Simulation summary

crystal, symmetry, method, remark, result
Mg3InN, Pm-3m, OFR2, -, conventional cell volume (Z = 1) 81.42 Å³
Na2LiPO4, I-42m, DFT (PBEsol), -, conventional cell volume 195.9 Å³; number of formula units Z 2; volume per atom 12.24 Å³
GdMoO4Cl, C2/m, DFT (r2SCAN), -, conventional cell volume 498.1 Å³; number of formula units Z 4
Tl3SeF, P2_1/m, DFT (r2SCAN), -, conventional cell volume 286.4 Å³; number of atoms in the cell 10; volume per atom 28.64 Å³
CaMnF6, R-3, hybrid DFT (HSE06), doubtful: two programs disagree under PBEsol, conventional cell volume (hexagonal axes) 376.0 Å³; number of atoms in the cell 24
NiGeTeO6, P-31c, r²SCAN+U, -, conventional cell volume 190.6 Å³; number of atoms in the cell 18
Cu3O2Se, P-6m2, SevenNet-l3i5 (machine-learned potential), -, conventional cell volume 166.0 Å³; number of formula units Z 2; volume per atom 13.83 Å³
Ba3AsBi, P63/mmc, DFT (PBE), -, conventional cell volume 442.6 Å³; number of formula units Z 2